DFT results

CuAlAsCl [R3m] by PET-OMat-S (machine-learned potential) → cell volume V (hexagonal axes) 268.7 Å³, number of formula units Z 3
niobium monoxide (NbO) [Pm-3m, no. 221] by DFT (LDA) → cell volume (Z = 3) 71.32 Å³, volume per atom 11.89 Å³
Pb3TeO6 [C2/c] by r2SCAN+rVV10 → conventional cell volume (Z = 4) 608.4 Å³, volume per atom 15.21 Å³
Cu3 La7 O16 Sr1 Zn1 [P1, no. 1] by DFT (r2SCAN) → unit-cell volume (28 atoms) 379.1 Å³, volume per atom 13.54 Å³
Hf2 O8 Si1 Sn1 [I-4m2, no. 119] by r2SCAN+D3(BJ)-ATM → unit-cell volume (24 atoms) 285.3 Å³, volume per atom 11.89 Å³
YScTe [P4/nmm] by MACE-MPA-0 (machine-learned potential) → cell volume 150.3 Å³, number of atoms in the cell 6
lithium magnesium titanium selenide Li2MgTiSe4 [P2/m, no. 10] by hybrid DFT (HSE06) → cell volume 154.3 Å³, number of atoms in the cell 8
CoZn2 intermetallic [P-3m1, no. 164] by PET-OMat-S (machine-learned potential) → unit cell volume (Z = 1) 39.25 Å³
C16H16O4S [P-1, no. 2] by r2SCAN+rVV10 → unit-cell volume 679.3 Å³, number of atoms in the cell 74, volume per atom 9.180 Å³
Cs2AuMnF6 [Fm-3m] by PBE+U → cell volume V (Z = 4) 718.4 Å³
CuBe2GaS4 [I-4] by hybrid DFT (HSE06) → unit cell volume (Z = 2) 262.6 Å³
Ge1 Sb1 Sc1 Se1 [P3m1, no. 156] by HSE06+D3(BJ) → unit cell volume (Z = 1) 113.6 Å³
LaAuO2 [R-3m] by DFT (LDA) → volume of the conventional unit cell (hexagonal axes, Z = 3) 221.5 Å³, volume per atom 18.46 Å³
scandium gallium aluminum nitride ScGa2AlN4 [P3m1, no. 156] by MACE-MPA-0 (machine-learned potential) → cell volume V 96.77 Å³, number of atoms in the cell 8
B2 P3 Sc1 [Cmcm, no. 63] by DFT (LDA) → conventional cell volume 323.2 Å³, number of atoms in the cell 24
Pb2Sn2SeS3 [I4/mmm] by PET-MAD-S 1.6 (machine-learned potential) → unit-cell volume (16 atoms) 423.2 Å³
Na3Sr2SbO6 [Fddd] by DFT (r2SCAN) → volume of the conventional unit cell 1380 Å³, number of atoms in the cell 96
BaSrSTe [R3m] by hybrid DFT (HSE06) → unit cell volume (hexagonal axes) 420.1 Å³, number of atoms in the cell 12
mercuric sulfide (HgS) [P6_3mc, no. 186] by DFT (PBEsol) → unit-cell volume (Z = 8) 410.0 Å³
Hg1 Se1 Te4 Zn4 [Cm, no. 8] by hybrid DFT (HSE06) → cell volume 577.7 Å³, number of atoms in the cell 20, volume per atom 28.88 Å³
SrAg2SnSe4 [I222] by r2SCAN+rVV10 → volume of the conventional unit cell 423.5 Å³, number of atoms in the cell 16, volume per atom 26.47 Å³
BeHgS2 [P-4m2] by PET-OMAD-S (machine-learned potential) → unit cell volume 76.01 Å³, number of atoms in the cell 4, volume per atom 19.00 Å³
Al1 As1 P1 Sc1 [I4_1md, no. 109] by DFT (PBEsol) → unit-cell volume (Z = 4) 292.2 Å³
IrPt2Al4 intermetallic [C2/m, no. 12] by SevenNet-0 (machine-learned potential) → cell volume V (14 atoms) 221.5 Å³
TiPtZn2 intermetallic [F-43m, no. 216] by r2SCAN+rVV10 → unit cell volume 230.1 Å³, number of formula units Z 4
AlB2-type titanium diboride by DFT (LDA) → cell volume V (3 atoms) 24.55 Å³
thallium zirconium sulfide Tl4ZrS4 [P-1, no. 2] by r2SCAN+rVV10 → volume of the conventional unit cell (45 atoms) 1185 Å³
hafnium iridium indium boride HfIr6InB [P4/nmm, no. 129] by DFT (r2SCAN) → unit-cell volume (18 atoms) 261.7 Å³
TaCu [Cmcm] by HSE03 → cell volume V (Z = 4) 120.4 Å³
Sr2CaWO6 [P21/c] by DFT (r2SCAN) → unit cell volume (Z = 2) 277.2 Å³
rutile ZnF2 [P42/mnm] by revPBE → cell volume V 75.75 Å³, number of atoms in the cell 6
CZTSe (Cu2ZnSnSe4) [I-42m, no. 121] by DFT (r2SCAN) → unit cell volume (16 atoms) 369.8 Å³, volume per atom 23.11 Å³